Calculated properties

* Sc3Te (Pm-3n): GGA-PBE cell volume (8 atoms) 185.5 Å³
* Ca2ZnCdO4 (P-42m): GGA-PBE volume of the conventional unit cell 128.0 Å³, number of atoms in the cell 8, volume per atom 16.00 Å³
* La₂AuGe (Amm2): HSE06 unit cell volume (Z = 2) 223.1 Å³, volume per atom 27.89 Å³
* Cu3PtNi2 (P3m1): GGA-PBEsol cell volume V (6 atoms) 71.21 Å³, volume per atom 11.87 Å³
* Ti₂Ge₃C₅ (P3m1): GGA-PBEsol volume of the unit cell 122.9 Å³, number of atoms in the cell 10
* Ta3VC4 (Pm-3m): TM unit cell volume 84.84 Å³, number of atoms in the cell 8, volume per atom 10.60 Å³
* KCuCoS₂ (Cccm): GGA-PBE cell volume 386.0 Å³, number of formula units Z 4
* CH3N3O2S (P-1): r2SCAN+D3(BJ) unit cell volume (Z = 2) 222.2 Å³, volume per atom 11.11 Å³